First-principles data

Compound, Symmetry, Functional, Remark, Result
Ca₄Ag₄Te₄I₃Cl, Cm, rev-vdW-DF2, -, volume of the unit cell (32 atoms) 1003 Å³
InGa3AlSb5, R3m, vdW-DF-cx, -, volume of the unit cell (hexagonal axes) 905.2 Å³; number of formula units Z 3
Zn2MgCdS3Se, Pm, r2SCAN, -, volume of the unit cell 179.2 Å³; number of formula units Z 1
Ni3Pb, P63/mmc, PBEsol, -, volume of the unit cell (8 atoms) 105.3 Å³
ordered Hf₀.₅Ti₀.₅C, Cmmm, PBE, -, volume of the unit cell (8 atoms) 97.28 Å³; volume per atom 12.16 Å³
ScHgGaAl, Pmmm, LDA, -, volume of the unit cell 69.78 Å³; number of formula units Z 1
V5O3, I4/mmm, r2SCAN, -, volume of the unit cell 172.5 Å³; number of formula units Z 2; volume per atom 10.78 Å³
In₃GaTeS₃, Pm, PET-MAD-S 1.6 (machine-learned potential), -, volume of the unit cell 207.8 Å³; number of atoms in the cell 8
Ir₂ZrGe, Cmcm, r2SCAN, -, volume of the unit cell 259.5 Å³; number of formula units Z 4
YNi₂Ge, P6₃/mmc, r2SCAN, -, volume of the unit cell 129.4 Å³; number of atoms in the cell 8
Pt₅Cu₇, Cm, MEAM (force field), -, volume of the unit cell (Z = 2) 319.6 Å³
Pb₅S₂SeTe₂, C2/m, r2SCAN, -, volume of the unit cell 606.3 Å³; number of formula units Z 2
CaAuAsO4, Cmcm, r2SCAN, -, volume of the unit cell (Z = 4) 393.7 Å³
Y5Mg24, I-43m, r2SCAN, -, volume of the unit cell 1426 Å³; number of atoms in the cell 58
RuPdPt₆Ge₄, Pm, optPBE-vdW, -, volume of the unit cell (Z = 1) 190.4 Å³
C2HgN2Se2, Cmce, vdW-DF-cx, -, volume of the unit cell (Z = 4) 590.8 Å³
manganese arsenide (MnAs), Pnma, r2SCAN, doubtful: this method may have relaxed the cell to another structure than the given one, volume of the unit cell 138.9 Å³; number of atoms in the cell 8; volume per atom 17.37 Å³
In₃PSb₂, Imm2, r²SCAN+D3(BJ), -, volume of the unit cell (Z = 2) 375.0 Å³
Pb2Fe2OS2F2, I4/mmm, r2SCAN, -, volume of the unit cell 296.6 Å³; number of formula units Z 2; volume per atom 16.48 Å³
fluorite thoria, -, r2SCAN, -, volume of the unit cell (12 atoms) 175.8 Å³
Sn₄Sb, C2/m, r2SCAN, -, volume of the unit cell 287.6 Å³; number of formula units Z 2
aluminium phosphate (AlPO₄), P2₁, PET-MAD-S 1.6 (machine-learned potential), -, volume of the unit cell 185.2 Å³; number of atoms in the cell 12
CaLaPd₂P₂, C2/m, PBEsol, -, volume of the unit cell 238.1 Å³; number of formula units Z 2; volume per atom 19.84 Å³
K4SnGeSe6, P1, r²SCAN+rVV10, -, volume of the unit cell 380.0 Å³; number of formula units Z 1